Calculated properties

La3Sc2 (space group No. 166) / r2SCAN / nearest-neighbour La–Sc distance 3.46 Å
C8H10ClNO3 (space group No. 2) / r²SCAN+rVV10 / nearest-neighbour H–O distance 0.97 Å / nearest-neighbour H–N distance 1.05 Å / nearest-neighbour C–H distance 1.08 Å / nearest-neighbour C–O distance 1.22 Å / nearest-neighbour spacing d(C–C) 1.34 Å / nearest-neighbour H–Cl distance 2.07 Å
ZnZr4N3 (space group P63/mmc) / r2SCAN / nearest-neighbour Zr–N distance 2.26 Å / nearest-neighbour Zn–Zr distance 2.93 Å
Cs2Pu3O6 (space group No. 12) / r2SCAN / nearest-neighbour Pu–O distance 2.29 Å / nearest-neighbour Cs–O distance 3.14 Å
Fr2KGa3F12 (space group No. 166) / r2SCAN / nearest-neighbour Ga–F distance 1.83 Å / nearest-neighbour K–F distance 2.63 Å / nearest-neighbour Fr–F distance 3.05 Å
Sc3Pd12Sb (space group P4/mmm) / r2SCAN / nearest-neighbour Sc–Pd distance 2.77 Å / nearest-neighbour spacing d(Pd–Pd) 2.80 Å / nearest-neighbour Pd–Sb distance 2.82 Å
TlPbMnBr5 (space group No. 15) / r²SCAN+U+rVV10 / nearest-neighbour Mn–Br distance 2.51 Å / nearest-neighbour Pb–Br distance 2.92 Å / nearest-neighbour Tl–Br distance 3.18 Å
Cu2InTe3 (space group No. 44) / r²SCAN+rVV10 / nearest-neighbour Cu–Te distance 2.54 Å / nearest-neighbour In–Te distance 2.79 Å
Rb3Y3NbS8 (space group No. 166) / r²SCAN+rVV10 / nearest-neighbour Nb–S distance 2.55 Å / nearest-neighbour Y–S distance 2.72 Å / nearest-neighbour Rb–S distance 3.27 Å
Rb3PbNp3Se8 (space group No. 166) / r²SCAN+rVV10 / nearest-neighbour Np–Se distance 2.86 Å / nearest-neighbour Pb–Se distance 3.04 Å / nearest-neighbour Rb–Se distance 3.42 Å
Y2NbIr4Ga3 (space group P-4m2) / r2SCAN / nearest-neighbour Ir–Ga distance 2.48 Å / nearest-neighbour Nb–Ir distance 2.56 Å / nearest-neighbour Y–Ga distance 3.12 Å
Ca3Pd4P4 (space group No. 47) / r2SCAN / nearest-neighbour spacing d(P–P) 2.25 Å / nearest-neighbour Pd–P distance 2.34 Å / nearest-neighbour Ca–Pd distance 3.05 Å / nearest-neighbour Ca–P distance 3.06 Å